Computed values

r2SCAN+rVV10 run on film of tetragonal TaP(001) on cubic TiN(100) finished: minimum distance across the interface d_min = 2.30 angstrom, contact potential V_c = 1.64 eV
r2SCAN+rVV10 run on film of hexagonal Re(10-11) on cubic GaP(110) finished: minimum distance across the interface d_min = 2.27 angstrom, interface dipole potential step ΔV = 0.500 eV
r2SCAN+rVV10 run on P63/mmc Sr(10-10) on P-62m Pd2Si(10-10), fit 2 finished: minimum distance across the interface d_min = 2.86 angstrom, contact potential V_c = -2.03 eV
r2SCAN+rVV10 run on film of hexagonal NbSi₂(0001) on trigonal CaO₂H₂(0001) finished: minimum distance across the interface d_min = 2.21 angstrom, interface dipole potential step ΔV = 2.81 eV
r2SCAN+rVV10 run on film of trigonal Ta₂C(10-10) on orthorhombic AlGaN₂(010) [wurtzite (10-10)] finished: minimum distance across the interface d_min = 1.96 angstrom, interface dipole potential step ΔV = 0.204 eV
r2SCAN+rVV10 run on film of orthorhombic SrZnO₂(100) on benitoite-type BaTiSi₃O₉(0001) finished: minimum distance across the interface d_min = 1.60 angstrom, interface dipole potential step ΔV = -1.82 eV
r2SCAN+rVV10 run on P3221 SiO2(10-10) on C2/c BiVO4(010) finished: minimum distance across the interface d_min = 1.64 angstrom
r2SCAN+rVV10 run on film of bcc Cr(111) on tetragonal Ba₄As₂O(001) finished: minimum distance across the interface d_min = 2.65 angstrom, interface dipole potential step ΔV = 1.72 eV
r2SCAN+rVV10 run on film of tetragonal Ga₂Te₅(121) on cubic GaAs(100), coincidence cell 4 finished: minimum distance across the interface d_min = 2.41 angstrom
r2SCAN+rVV10 run on film of rhombohedral Sb(0001) on rhombohedral Bi₂Te₂Se(0001) finished: minimum distance across the interface d_min = 3.63 angstrom, interface dipole potential step ΔV = -0.145 eV
r2SCAN+rVV10 run on I4/mmm In(001) on P42/nmc HfO2(001) finished: minimum distance across the interface d_min = 2.59 angstrom, interface dipole potential step ΔV = 0.0461 eV
r2SCAN+rVV10 run on film of tetragonal Sn(101) on hexagonal ScAl₃C₃(0001) finished: minimum distance across the interface d_min = 2.41 angstrom, interface dipole potential step ΔV = 2.36 eV